pyrochlore Mn₂Sc₂O₇ by GW (G0W0@r²SCAN) -> calculated Eg 3.16 eV
orthorhombic Mn₂FeO₃ [Ibam] by HSE -> calculated smallest direct gap 2.21 eV, D_calc 4.45 g/cm3, energy above the convex hull of competing phases 42 meV atom⁻¹
Pb4Hf3TiO12 [Pm] by r²SCANh -> average volume per atom 13.9 A^3/atom
tetragonal Nb₂S [P4/nmm], +1% uniaxial deformation along [110] by HSE06+D3(BJ) -> mean density of states in a window of roughly ±0.2 eV centred on EF 0.454 states/eV per atom, E_strained − E_unstrained 1.870 meV atom⁻¹, uniaxial stress (+ tensile, − compressive) 3.601 GPa
tetragonal SrCaMnNbO₆ [I4̄m2] by r²SCAN+U -> ab-plane effective electron mass 0.36 mₑ
hexagonal CaZnSn (101̄0) [P6₃/mmc], top layer a half layer of Ca, then ZnSn by r²SCAN -> vacuum work function 2.45 eV
triclinic Na₃InI₂Cl₄ [P1̄] by r²SCAN -> static k value 8.4
RhPtZn [Cm] by r²SCAN -> ε″ (interband, 0.5 eV) 119, ε″ (interband, 0.75 eV) 78, ε″ (interband, 1 eV) 50, ε″ (interband, 1.25 eV) 37, ε″ (interband, 1.5 eV) 28, ε″ (interband, 2 eV) 21
triclinic NaPuSn₂Cl₈ [P1̄] by r²SCAN+U -> Cl 3p electron count per atom (filled states) 5.4, DOS-weighted average of E − E_VBM over occupied Cl 3p states -2.63 eV
monoclinic Ni₅Si₃ (301̄) [C2/c], NM calculation by r²SCAN -> vacuum work function 5.07 eV
orthorhombic ZrTe₅ [Cmcm] by r²SCAN+rVV10 -> G 12 GPa, modulus of elasticity in tension 32 GPa; vs experimental value: Young's modulus 110 GPa (orthorhombic, single crystal, 298 K, approximate value, flexural, vibrating reed)
tetragonal Ba₂HgP₂ [I4/mmm] by SOGGA -> E_form -0.78 eV per atom
Sr3Te4O11 [P-1], holes by r²SCAN + spin-orbit coupling (remark: The holes are so heavy that they may hop rather than move in bands, which the calculation assumes) -> S (900 K, doping 1e+18 cm⁻³) 771 uV/K, S (900 K, doping 1e+19 cm⁻³) 572 uV/K, S (900 K, doping 1e+20 cm⁻³) 373 uV/K, S (900 K, doping 1e+21 cm⁻³) 166 uV/K
InAsP (87.5% P)/In₀.₈₁₂₅Al₀.₀₆₂₅Ga₀.₁₂₅P interface on InP(001) by HSE06 + spin-orbit coupling -> ΔEc (In₀.₈₁₂₅Al₀.₀₆₂₅Ga₀.₁₂₅P relative to InAs₀.₁₂₅P₀.₈₇₅) 0.154 eV, ΔEv (InAs₀.₁₂₅P₀.₈₇₅ relative to In₀.₈₁₂₅Al₀.₀₆₂₅Ga₀.₁₂₅P) 0.059 eV, calculated energy gap of InAs₀.₁₂₅P₀.₈₇₅ 1.234 eV, calculated energy gap of In₀.₈₁₂₅Al₀.₀₆₂₅Ga₀.₁₂₅P 1.448 eV
BeAs2 [C2/c], Pb substituting for As (site 2 of 5), 1 in 16 by HSE -> calculated gap between the highest occupied and lowest unoccupied levels 0.000 eV
orthorhombic TiSi₂O₆ [Pbca] by r²SCAN -> Si–O nearest-neighbor distance 1.60 angstrom, Ti–O nearest-neighbor distance 1.82 angstrom
orthorhombic GaAlN₂ (110) [Pmc2₁], top layer GaAlN₂, then GaAlN₂ by r²SCAN -> γ_surf 2.14 J m-2
orthorhombic HoNiO₃ by r²SCAN -> E_form -2.57 eV per atom
trigonal FrK₂H₃ [P3̄m1] by r²SCAN -> static k value 8.7
rhombohedral Cs₃Rb₆Tl₃Re₁₂Te₂₉Se [R3] by r²SCAN+rVV10 -> average volume per atom 35.9 A^3/atom
tetragonal BaPbBr₂F₂ [P4mm] by HSE -> calculated Eg 4.31 eV
tetragonal GdMn₄Al₈ (110) [I4/mmm], top layer a half layer of Mn, then 2 Al by r²SCAN -> tensile surface stress τ averaged over in-plane directions 0.9 N/m
monoclinic NaLiSc₂Hf₄S₁₂ [Cm], neutral sulfur vacancy defect (Vac_S), S-rich limit by r²SCAN -> ΔEf 3.26 eV
orthorhombic Sr₂NiHfS₅ [Cmc2₁] by r²SCAN -> incompressibility 52 GPa